DFT results

Within GGA-PBE, CuRu2P2I2 (F-43m) is found to have a unit cell volume of 1199 Å³ and a number of formula units Z of 8.

Within PET-OMAD-S (machine-learned potential), post-perovskite calcium stannate is found to have a unit cell volume of 242.9 Å³ and a number of atoms in the cell of 20.

YMn2Si2 (Fmmm) was studied in HSE (remark: doubtful), where its unit cell volume equals 357.7 Å³, its number of formula units Z equals 4 and its volume per atom equals 17.88 Å³.

In2AlN3 (C2/m) was studied in r²SCAN, where its unit cell volume equals 272.5 Å³ and its number of formula units Z equals 4.

Within GGA-PBEsol, MgIn2Y3Zn3 (Amm2) is found to have a unit cell volume (Z = 2) of 387.8 Å³.

Sc2Nb2AlC2Cl (P63/mmc) was studied in r²SCAN, where its unit cell volume (Z = 2) equals 238.7 Å³.

Within PBE0, IrAs3 (Im-3) is found to have a unit cell volume (Z = 8) of 608.6 Å³.

zinc-blende gallium antimonide (F-43m) was studied in TPSS, where its unit cell volume equals 235.2 Å³, its number of formula units Z equals 4 and its volume per atom equals 29.40 Å³.

Within r2SCAN+rVV10, YBC2N2 (R-3m) is found to have a unit cell volume (hexagonal axes, Z = 3) of 264.8 Å³ and a volume per atom of 14.71 Å³.

hafnium tetrabromide (P2/c) was studied in rVV10, where its unit cell volume equals 319.4 Å³, its number of atoms in the cell equals 10 and its volume per atom equals 31.94 Å³.

Within rVV10, PtMoS2Te2 (P3m1) is found to have a unit cell volume (6 atoms) of 135.5 Å³ and a volume per atom of 22.58 Å³.

W3MnSe8 (R-3m) was studied in r2SCAN+rVV10, where its unit cell volume (hexagonal axes) equals 768.2 Å³ and its number of formula units Z equals 3.

TaSiGe (P3_212) was studied in HSE, where its unit cell volume (Z = 3) equals 136.4 Å³.

Within HSEsol, HfMn2Zn3 (P4/mmm) (remark: not the ground state) is found to have a unit cell volume (Z = 1) of 95.22 Å³.

Within r²SCAN, NbW2CoAl2 (Pmma) is found to have a unit cell volume of 176.5 Å³ and a number of formula units Z of 2.

ScZrTc4 (F-43m) was studied in r²SCAN, where its unit cell volume equals 405.1 Å³, its number of formula units Z equals 4 and its volume per atom equals 16.88 Å³.